formula	space group	case	theory	result
C10H6O6	C2/c, No. 15	at 6 gigapascals	optB88-vdW	mh* (harmonic average over directions) 1.508 m0
MoP2O7	Pa-3, No. 205	-	r2SCAN+U	electric field gradient (EFG) Vzz at molybdenum nuclei 15.9 ×10²¹ V/m²; Mo quadrupolar asymmetry parameter ηQ 0.00; Mo NQCC (absolute value) 8.48 MHz; highest nuclear quadrupole resonance frequency of molybdenum 2.54 MHz; electric field gradient (EFG) Vzz at phosphorus nuclei 4.99 ×10²¹ V/m²; P quadrupolar asymmetry parameter ηQ 0.00
NiWP	P-62m, No. 189	-	r2SCAN meta-GGA	magnetization M 0.0 μ_B/atom
Mg3ZnSi2	Pn-3m	-	DFT (PBEsol)	formation energy per atom -0.1 eV per atom
GeSi3	R-3, No. 148	-0.5% (0001) biaxial strain	r2SCAN meta-GGA	mean atomic volume 19 Å^3/atom
Fm-3m CaO(100) on Pmc21 ScAlN2(010) [wurtzite (10-10)]	-	-	r2SCAN+rVV10 with HSE06 band edges	valence band lineup (film measured from the substrate) -1.39 eV; conduction band lineup (film measured from the substrate) -0.29 eV
R-3m CuAlO2(01-12) on F-43m TaRuSb(110)	-	-	r2SCAN+rVV10	ideal work of separation 1.75 J/m^2; shortest interatomic distance across the interface 2.12 Å; dipole-induced potential shift at the interface -0.86 eV
Mn3Al2Hf	P4/mmm, No. 123	-	TASK	density of states N(E) averaged over approximately EF ± 0.2 eV 0.552 states/eV per atom; degree of spin polarisation around EF -39.78 %; highest spin magnetic moment among all atomic sites 3.700 μB
CdSrRb2Br6	P21/c, No. 14	-	r2SCAN+rVV10 shifted to the HSE06 gap	direct absorption onset at α = 1 μm⁻¹ 4.81 eV; calculated offset of the absorption onset above the band gap 0.13 eV; direct absorption onset at α = 10 μm⁻¹ 5.16 eV; direct optical absorption coefficient α at λ = 589 nm 0.00 per μm; ideal solar cell efficiency for a 0.5 μm thick absorber with direct absorption only 0.0 %
YCoSb2	P4/nmm	(101) surface, 7.8 Å film	optB88-vdW	magnetization M 0.1 μ_B/atom
Al4GaAg	P21/m, No. 11	-	r2SCAN meta-GGA	elastic modulus c44 26.0 GPa; elastic modulus c55 29.6 GPa; elastic modulus c66 30.4 GPa; elastic modulus c15 -7.5 GPa; elastic modulus c25 7.2 GPa; elastic modulus c35 3.4 GPa
SnBa2SbO6	P4/mmm, No. 123	-	r2SCAN+rVV10	crystal density 6.98 g cm⁻³; E_compound − E_competing phases 32 meV/atom; cohesion energy 5.19 eV per atom; DOS at EF 0.05 per eV per atom